DFT results

LDA predicts that WC-type niobium mononitride has a unit cell volume (2 atoms) of 20.99 Å³.
LDA predicts that Cs2AgSbCl6 double perovskite in Fm-3m has a unit-cell volume of 1120 Å³, a number of formula units Z of 4 and a volume per atom of 27.99 Å³.
MACE-MPA-0+D3(BJ) (machine-learned potential) predicts that TiSi3O8 in Immm has a unit cell volume (Z = 2) of 204.9 Å³.
LDA predicts that SnGe2Te3 in Cm has a volume of the conventional unit cell of 332.4 Å³ and a number of atoms in the cell of 12.
r2SCAN gives DyRu2P2 in I4/mmm a unit cell volume of 154.6 Å³ and a number of formula units Z of 2.
r²SCAN+D4 predicts that GeNbTe6 in C2/m has a cell volume (Z = 4) of 946.6 Å³.
r2SCAN gives BaSrPdSi in R3m a unit cell volume (hexagonal axes, Z = 3) of 428.9 Å³.
r2SCAN gives Co3ZnGa3 in Pmmm a unit cell volume (7 atoms) of 90.30 Å³ and a volume per atom of 12.90 Å³.
PBE predicts that FeNiGe in Pnma has a volume of the unit cell (12 atoms) of 147.6 Å³.
MACE-MPA-0 (machine-learned potential) predicts that AgCu2Br3 in Cmcm has a unit cell volume of 668.0 Å³ and a number of formula units Z of 4.
HSE06+D3 gives Sc2BiSbTe6 in Pm a volume of the unit cell (10 atoms) of 313.7 Å³.
r2SCAN predicts that ordered Ba0.5Ca0.5PtAs in P-3m1 has a conventional cell volume (6 atoms) of 141.9 Å³.